{"formula": "Ba26YO26N", "sg": "#107", "xc": "r²SCAN0", "net moment [μB/formula unit]": 0.00}
{"formula": "intermetallic HoPtIn", "sg": "#189", "xc": "GGA-PBEsol", "remark": "4f moments left out", "net moment per formula unit [μB]": 0.00}